We ran DFT-r2SCAN on MoIr2Al (P4/mmm) and found that its cell volume (4 atoms) is 56.54 Å³ and its volume per atom is 14.13 Å³. When Ba2AlNbO6 (P4/mmm) is calculated with DFT-r2SCAN, the cell volume (10 atoms) is 128.6 Å³ and the volume per atom is 12.86 Å³. We ran PET-OMat-S+D3(BJ) (machine-learned potential) on Na2HCl (R-3m) and found that its cell volume (hexagonal axes, 12 atoms) is 213.7 Å³. We ran DFT-r2SCAN on orthorhombic Sr2AlSbO5 (No. 29) and found that its cell volume (36 atoms) is 576.7 Å³. We ran DFT (LDA) on orthorhombic ZrGeO4 (No. 65) and found that its cell volume (12 atoms) is 130.8 Å³. We ran PET-OMat-S (machine-learned potential) on rhombohedral Cd3Zn4Se7 (No. 146) and found that its cell volume (hexagonal axes, Z = 3) is 1098 Å³. When trigonal Re2Se3Te (No. 156) is calculated with rev-vdW-DF2, the cell volume is 128.3 Å³ and the number of formula units Z is 1. We ran TPSS on cubic perovskite SrHfO3 and found that its cell volume is 70.25 Å³, its number of atoms in the cell is 5 and its volume per atom is 14.05 Å³.